Simulation summary

Task: estimate the PET-OMat-S (machine-learned potential) result for GeO2 (R32).
Answer: unit cell volume (hexagonal axes, 27 atoms) 523.0 Å³ and volume per atom 19.37 Å³

Task: estimate the PBE result for zincblende SiSn.
Answer: cell volume V (8 atoms) 223.4 Å³